Computed values

Task: estimate the DFT (r2SCAN) result for tetragonal Ca2InGe2 [#127].
Answer: ε_1 at 633 nm -0.73 and imaginary part of the dielectric function at 633 nm 19

Q: What does DFT (r2SCAN) give for hexagonal NbPtAl [#194]?
A: The ε_1 at 633 nm is -6.3 and the imaginary part of the dielectric function at 633 nm is 25.

Q: What does DFT (r2SCAN) give for tetragonal Yb2CdGe2 [#127]?
A: The ε_1 at 633 nm is 0.77 and the imaginary part of the dielectric function at 633 nm is 13.

Q: What does DFT (r2SCAN) give for monoclinic Ti8C2N3 [#12]?
A: The ε_1 at 633 nm is 1.8 and the imaginary part of the dielectric function at 633 nm is 21.

Task: estimate the DFT (r2SCAN) result for rhombohedral Ba2NiRuGa6 [#166].
Answer: ε_1 at 633 nm 4.7 and imaginary part of the dielectric function at 633 nm 17

Q: What does DFT (r2SCAN) give for CrMnCoSi [F-43m]?
A: The ε_1 at 633 nm is 18 and the imaginary part of the dielectric function at 633 nm is 13.

Task: estimate the DFT (r2SCAN) result for monoclinic BaPd8P2 [#12].
Answer: ε_1 at 633 nm -1.1 and imaginary part of the dielectric function at 633 nm 20

Task: estimate the DFT (r2SCAN) result for orthorhombic Ni5GaB2 [#71].
Answer: ε_1 at 633 nm -6.4 and imaginary part of the dielectric function at 633 nm 16

Task: estimate the DFT (r2SCAN) result for tetragonal GdFeCoSi2 [#119].
Answer: ε_1 at 633 nm 0.61 and imaginary part of the dielectric function at 633 nm 15

Q: What does DFT (r2SCAN) give for tetragonal ZrNi2Rh [#123]?
A: The ε_1 at 633 nm is 24 and the imaginary part of the dielectric function at 633 nm is 34.

Q: What does DFT (r2SCAN) give for tetragonal VAl2 [#141]?
A: The ε_1 at 633 nm is 2.1 and the imaginary part of the dielectric function at 633 nm is 17.

Q: What does DFT (r2SCAN) give for Ca2Rh5Ga2Si [P4/mbm]?
A: The ε_1 at 633 nm is 2.6 and the imaginary part of the dielectric function at 633 nm is 16.

Q: What does DFT (r2SCAN) give for L12 HoGa3?
A: The ε_1 at 633 nm is -13 and the imaginary part of the dielectric function at 633 nm is 35.

Q: What does DFT (r2SCAN) give for tetragonal Sr2Zn3Al4Ge [#115]?
A: The ε_1 at 633 nm is -1.2 and the imaginary part of the dielectric function at 633 nm is 26.

Task: estimate the DFT (r2SCAN) result for tetragonal BaMg2RuGa [#123].
Answer: ε_1 at 633 nm 5.7 and imaginary part of the dielectric function at 633 nm 6.9

Q: What does DFT (r2SCAN) give for hexagonal BaCu2In [#194]?
A: The ε_1 at 633 nm is -6.9 and the imaginary part of the dielectric function at 633 nm is 11.

Q: What does DFT (r2SCAN) give for hexagonal Mg3Pt [#194]?
A: The ε_1 at 633 nm is -5.8 and the imaginary part of the dielectric function at 633 nm is 11.

Task: estimate the DFT (r2SCAN) result for spinel Yb2FeS4.
Answer: ε_1 at 633 nm 7.8 and imaginary part of the dielectric function at 633 nm 3.7

Task: estimate the DFT (r2SCAN) result for V2Ru3Zn [P4/mmm].
Answer: ε_1 at 633 nm 18 and imaginary part of the dielectric function at 633 nm 56

Task: estimate the DFT (r2SCAN) result for tetragonal RuRh2In4 [#139].
Answer: ε_1 at 633 nm -3.3 and imaginary part of the dielectric function at 633 nm 20

Q: What does DFT (r2SCAN) give for tetragonal CaAu5Zn [#119]?
A: The ε_1 at 633 nm is -12 and the imaginary part of the dielectric function at 633 nm is 20.

Task: estimate the DFT (r2SCAN) result for tetragonal V3Co4Ga [#123].
Answer: ε_1 at 633 nm 19 and imaginary part of the dielectric function at 633 nm 36

Q: What does DFT (r2SCAN) give for Y2Pd3Ag2 [C2/m]?
A: The ε_1 at 633 nm is -4.4 and the imaginary part of the dielectric function at 633 nm is 13.

Task: estimate the DFT (r2SCAN) result for La2AuO2 [I4/mmm].
Answer: ε_1 at 633 nm 4.2 and imaginary part of the dielectric function at 633 nm 1.0

Task: estimate the DFT (r2SCAN) result for V2Co9Ga [P4/mmm].
Answer: ε_1 at 633 nm -11 and imaginary part of the dielectric function at 633 nm 41

Task: estimate the DFT (r2SCAN) result for tetragonal TaVMn2Fe2Ge2 [#115].
Answer: ε_1 at 633 nm 2.1 and imaginary part of the dielectric function at 633 nm 27

Q: What does DFT (r2SCAN) give for tetragonal BaAu2GaSn [#129]?
A: The ε_1 at 633 nm is -8.7 and the imaginary part of the dielectric function at 633 nm is 19.

Task: estimate the DFT (r2SCAN) result for tetragonal MgNiPd2 [#123].
Answer: ε_1 at 633 nm -11 and imaginary part of the dielectric function at 633 nm 17

Q: What does r2SCAN+rVV10 give for La4GeAsS2 [P2/m]?
A: The ε_1 at 633 nm is 5.1 and the imaginary part of the dielectric function at 633 nm is 6.1.

Q: What does DFT (r2SCAN) give for monoclinic SrAu11Sn [#12]?
A: The ε_1 at 633 nm is -13 and the imaginary part of the dielectric function at 633 nm is 14.

Q: What does DFT (r2SCAN) give for tetragonal SrLa4Au5 [#123]?
A: The ε_1 at 633 nm is -6.9 and the imaginary part of the dielectric function at 633 nm is 16.

Q: What does DFT (r2SCAN) give for orthorhombic Hf5B6 [#65]?
A: The ε_1 at 633 nm is 4.0 and the imaginary part of the dielectric function at 633 nm is 14.